Compound, Space group, Theory, Result
HfSnSe₄, "P3̄m1, #164", optB88-vdW, volume of the conventional unit cell 160.5 Å³; number of formula units Z 1
Sn₄SiGe₃, "Cm, #8", DFT-r2SCAN, volume of the conventional unit cell (16 atoms) 455.4 Å³
W₂Se₃S, "Cm, #8", optB88-vdW, volume of the conventional unit cell 248.4 Å³; number of formula units Z 2; volume per atom 20.70 Å³
YMnAl, "R3̄m, #166", DFT-r2SCAN, volume of the conventional unit cell (hexagonal axes) 1092 Å³; number of atoms in the cell 54
SnZrSi₂O₈, "P3m1, #156", rigid-ion Morse (force field), volume of the conventional unit cell 277.0 Å³; number of atoms in the cell 12
Zr₅Co₄Cu, "P4/mmm, #123", DFT-PBEsol, volume of the conventional unit cell 156.8 Å³; number of atoms in the cell 10; volume per atom 15.68 Å³
SrSiAs₂, "I4̄2d, #122", r2SCAN+rVV10, volume of the conventional unit cell 400.8 Å³; number of atoms in the cell 16; volume per atom 25.05 Å³
KCP, "Cc, #9", LAK, volume of the conventional unit cell 352.6 Å³; number of formula units Z 4; volume per atom 29.38 Å³
CuAgCdGeSTe₃, "P1, #1", MACE-MPA-0 (machine-learned potential), volume of the conventional unit cell (8 atoms) 231.5 Å³
orthorhombic CuFe₂S₃, -, rev-vdW-DF2, volume of the conventional unit cell 422.4 Å³; number of atoms in the cell 24; volume per atom 17.60 Å³
Sc₂SeS, "P6₃/mmc, #194", SevenNet-l3i5 (machine-learned potential), volume of the conventional unit cell (8 atoms) 153.7 Å³; volume per atom 19.21 Å³
orthorhombic ZnGeN2, Pna21, r2SCAN+rVV10, volume of the conventional unit cell (Z = 4) 180.3 Å³